First-principles data

At the r2SCAN shifted to the HSE06 gap level, monoclinic PtGaS (P2<sub>1</sub>, monoclinic) shows a calculated energy difference ΔE (absorption onset minus band gap) of 0.10 eV, a direct optical absorption onset E<sub>onset</sub> at 10 μm⁻¹ of 1.04 eV, an α<sub>direct</sub> at λ = 589 nm of 30 per μm and an ideal solar cell efficiency for a 0.5 μm thick absorber with direct absorption only of 18.7 %.
At the r2SCAN+rVV10 shifted to the HSE06 gap level, tetragonal CuGa<sub>4</sub>AlTe<sub>8</sub> (P-42m, tetragonal) shows a calculated energy difference ΔE (absorption onset minus band gap) of 0.23 eV, a direct optical absorption onset E<sub>onset</sub> at 10 μm⁻¹ of 2.24 eV, an α<sub>direct</sub> at λ = 589 nm of 8.8 per μm and an ideal solar cell efficiency for a 0.5 μm thick absorber with direct absorption only of 24.9 %.
According to r2SCAN shifted to the HSE06 gap, CaAu2S2 (I41/amd) has a calculated energy difference ΔE (absorption onset minus band gap) of 0.04 eV, a direct optical absorption onset E<sub>onset</sub> at 10 μm⁻¹ of 2.66 eV, an α<sub>direct</sub> at λ = 589 nm of 0.72 per μm and an ideal solar cell efficiency for a 0.5 μm thick absorber with direct absorption only of 19.5 %.
At the r2SCAN shifted to the HSE06 gap level, rhombohedral Li<sub>8</sub>IrO<sub>6</sub> (R-3, rhombohedral) shows a calculated energy difference ΔE (absorption onset minus band gap) of 0.02 eV, a direct optical absorption onset E<sub>onset</sub> at 10 μm⁻¹ of 1.76 eV, an α<sub>direct</sub> at λ = 589 nm of 8.7 per μm and an ideal solar cell efficiency for a 0.5 μm thick absorber with direct absorption only of 22.5 %.
At the r2SCAN+rVV10 shifted to the HSE06 gap level, monoclinic Rb<sub>3</sub>Ce<sub>2</sub>YTe<sub>6</sub> (C2/m, monoclinic) shows a calculated energy difference ΔE (absorption onset minus band gap) of 1.39 eV, a direct optical absorption onset E<sub>onset</sub> at 10 μm⁻¹ of 4.04 eV, an α<sub>direct</sub> at λ = 589 nm of 0.00 per μm and an ideal solar cell efficiency for a 0.5 μm thick absorber with direct absorption only of 3.0 %.
According to r2SCAN shifted to the HSE06 gap, rhombohedral PdIrF<sub>6</sub> (R-3, rhombohedral) has a calculated energy difference ΔE (absorption onset minus band gap) of 0.08 eV, a direct optical absorption onset E<sub>onset</sub> at 10 μm⁻¹ of 2.93 eV, an α<sub>direct</sub> at λ = 589 nm of 5.5 per μm and an ideal solar cell efficiency for a 0.5 μm thick absorber with direct absorption only of 18.4 %.
According to r2SCAN+rVV10 shifted to the HSE06 gap, triclinic C<sub>19</sub>H<sub>15</sub>FeNO<sub>3</sub> (P-1, triclinic) has a calculated energy difference ΔE (absorption onset minus band gap) of 0.09 eV, a direct optical absorption onset E<sub>onset</sub> at 10 μm⁻¹ of 3.32 eV, an α<sub>direct</sub> at λ = 589 nm of 0.00 per μm and an ideal solar cell efficiency for a 0.5 μm thick absorber with direct absorption only of 6.1 %.
At the r2SCAN shifted to the HSE06 gap level, orthorhombic Cs<sub>4</sub>LiPu<sub>3</sub>O<sub>12</sub> (Fmm2, orthorhombic) shows a calculated energy difference ΔE (absorption onset minus band gap) of 0.02 eV, a direct optical absorption onset E<sub>onset</sub> at 10 μm⁻¹ of 2.51 eV, an α<sub>direct</sub> at λ = 589 nm of 0.00 per μm and an ideal solar cell efficiency for a 0.5 μm thick absorber with direct absorption only of 15.0 %.